First-principles data

* AgZnF6 (R-3): r²SCAN bulk modulus 30 GPa
* SrS2 (strontium disulfide) (I4/mcm, no. 140), pressurized to 1.5 GPa: r²SCAN frequency of the lowest Γ-point optical mode (negative values denote imaginary frequencies) 84.93 cm-1, orientation-averaged phonon thermal conductivity at 300 K 5.740 W/mK, lattice thermal conductivity perpendicular to the c axis at 300 K 5.851 W/mK, c-axis component of the lattice thermal conductivity tensor at 300 K 5.519 W/mK, directionally averaged lattice thermal conductivity at 300 K without isotope scattering 5.783 W/mK
* InIr4Sb12 (Im-3, no. 204): r²SCAN electronic density of states at the Fermi level N(EF) 0.35 per eV per atom
* V7O13 (P1): r2SCAN+U energy above the hull (EAH) 4 meV atom⁻¹, crystal density 4.65 g/cm^3
* Cl6CsNaSr2 (R3, no. 146): r2SCAN+rVV10 calculated Eg^dir 5.71 eV
* tetragonal NbP(001) deposited on cubic ErAs(100): r2SCAN+rVV10 smallest cross-interface atomic separation 2.58 angstrom, contact potential difference Φ(NbP) − Φ(ErAs) 0.379 eV
* ZnMo3Se4 (P1): r2SCANh calculated Eg^dir 1.71 eV, calculated band-gap energy (incl. SOC) 1.48 eV, crystal density 6.92 g/cm^3, energy relative to the most stable decomposition products 25 meV atom⁻¹
* InGeO2 (R-3m): r²SCAN volume 14.6 Å3/atom
* Al2CuY (Cmcm, no. 63): r²SCAN width of the photon-energy range with hyperbolic dispersion 0.00 eV, average interband contribution to Im(ε) in the 800–2500 nm range 26
* Pd9PtBi2 (P4/mmm): r²SCAN bare plasma frequency ωpl 2.52 eV, square root of the mean-square Fermi velocity 2.65 ×10⁵ m/s, electrical resistivity times electron MFP 23.9 ×10⁻¹⁶ Ω m², minimum plasma frequency 2.41 eV, maximum Drude plasma frequency 2.73 eV, resistivity–mean free path product along the best axis 20.7 ×10⁻¹⁶ Ω m²
* MnTe3V (P-31c, no. 163): r²SCAN largest site-resolved magnetic moment 4.15 μB, μ_0M_s 0.54 T, Fermi-level spin polarization magnitude 93 %, energy of the lowest non-ferromagnetic order relative to the ferromagnetic state 32 meV per magnetic atom
* Au2NNi6S (R-3m, no. 166): r²SCAN Ni 3d PDOS at EF (states/eV/Ni atom) 0.92, Au 5d PDOS at EF (states/eV/Au atom) 0.082, N 2p PDOS at EF (states/eV/N atom) 0.36, S 3p PDOS at EF (states/eV/S atom) 0.27